formula & symmetry & functional & result \\
\hline
intermetallic MoZnGa2 & I4/mmm, tetragonal & r²SCAN & volume of the unit cell (Z = 2) 116.6 Å³ \\
Fe$_{4}$CoGa & Cm, no. 8 & PBEsol & unit cell volume 135.6 Å³; number of atoms in the cell 12 \\
ordered Ge$_{0.25}$Si$_{0.75}$O$_{2}$ & C2, no. 5 & SevenNet-0 (machine-learned potential) & unit cell volume 368.8 Å³; number of atoms in the cell 24 \\
CsBaAs & F-43m & r²SCAN+rVV10 & cell volume (Z = 4) 524.2 Å³ \\
orthorhombic perovskite CaVO$_{3}$ & - & r²SCAN & unit cell volume (Z = 4) 213.0 Å³ \\
gamma-Mg$_{2}$GeO$_{4}$ & - & HSE06 & volume of the conventional unit cell (56 atoms) 561.1 Å³; volume per atom 10.02 Å³ \\
GdThB8 (gadolinium thorium boride) & Cmmm, orthorhombic & r²SCAN & conventional cell volume (Z = 4) 423.6 Å³; volume per atom 10.59 Å³ \\
anti-Ruddlesden-Popper Ca$_{4}$Sb$_{2}$O & I4/mmm, no. 139 & MACE-MPA-0 (machine-learned potential) & cell volume V (14 atoms) 368.7 Å³; volume per atom 26.34 Å³ \\
Fe2IrSi & P4/nmm & r²SCAN & cell volume V 96.48 Å³; number of atoms in the cell 8 \\
K$_{2}$PuCl$_{4}$F$_{2}$ & C2/m, no. 12 & r²SCAN+rVV10 & volume of the unit cell (18 atoms) 437.8 Å³; volume per atom 24.32 Å³ \\
InS & P6$_{3}$/mmc, no. 194 & LDA & unit cell volume 199.9 Å³; number of formula units Z 4 \\
TaVNbRu & Imma, no. 74 & r²SCAN & volume of the conventional unit cell (16 atoms) 249.1 Å³ \\